Computed values

Crystal; Space group; System; Functional; Remark; Result
W3GaAl3Ge2; C2; -; DFT (r2SCAN); -; "Im ε_inter at ħω = 0.5 eV 21; Im ε_inter at ħω = 0.75 eV 14; Im ε_inter at ħω = 1 eV 21; Im ε_inter at ħω = 1.25 eV 20; Im ε_inter at ħω = 1.5 eV 16; Im ε_inter at ħω = 2 eV 17"
HfSiS; P4/nmm; -; DFT (r2SCAN); -; DOS at the Fermi level 0.12 per eV per atom
YSeI; Pmmn; -; HSE06+BSE; -; "lowest direct exciton binding energy 0.416 eV; refractive index at λ = 589 nm from the Bethe–Salpeter equation 2.564"
Ga₃AlN₄(001); Pm; outermost layer GaN, subsurface AlN, from the bulk band edges; hybrid DFT (HSE06); -; surface electron affinity χ 2.6 eV
Cd(NO3)(OH); P21/c; -; DFT (r2SCAN); -; "mean Cd Bader volume 15.4 Å3; mean N Bader volume 5.4 Å3; mean H Bader volume 1.9 Å3; mean O Bader volume 13.9 Å3"
Mg₅InAl₂; I4/mcm; -; DFT (r2SCAN); -; "unsigned quadrupole coupling constant (QCC) of Al 2.04 MHz; highest Al NQR frequency 0.608 MHz"
La3PdSi3; Imm2; -; DFT (r2SCAN); -; "C11 115 GPa; C12 52.0 GPa; C13 54.1 GPa; C22 115 GPa; C23 43.2 GPa; C33 125 GPa"
Co₂MnSe₄; Fd-3m; at 600 K; DFT (r2SCAN); -; "cutoff frequency for 50% of the phonon heat transport 52 cm-1; cutoff frequency for 90% of the phonon heat transport 130 cm-1"
NiCu₆Zn₅; Immm; -; DFT (r2SCAN); -; "Im ε_inter at ħω = 3 eV 9.6; Im ε_inter at ħω = 5 eV 6.0"
LaIrGe(001); I4₁md; outermost layer a half-occupied layer of La, subsurface Ir; DFT (r2SCAN); -; work function Φ 2.7 eV
Ag₆GeSO₈; I4₁/amd; +1% biaxial strain in the (001) plane; MS-PBEl; -; "energy relative to the unstrained structure 0.441 meV per atom; average in-plane stress (tensile positive) 0.681 GPa"
Sc3Pd2Al3Si; P-62m; -; DFT (r2SCAN); -; formation energy from the elements -0.8 eV per atom
Ca₂PdO₄; Pbam; Nd substitutional on Ca, in equilibrium with the phases into which the crystal would decompose; r²SCAN with HSE06 band edges; further charges may be stable; formation energy for E_F in the middle of the band gap 0.25 eV
BaZnCdGa₂; Imm2; on the lattice of BaZnInGa2; r²SCAN+SOC; -; near-Fermi-level density of states (DOS, window half-width ≈ 0.2 eV) 0.392 states/eV per atom
Sr4PaN4; C2/m; -; r²SCAN+rVV10; -; formation energy from the elements -1.2 eV per atom
Na₂Mg₂P₃O₉N; P2₁3; -; DFT (r2SCAN); -; formation energy from the elements -2.5 eV per atom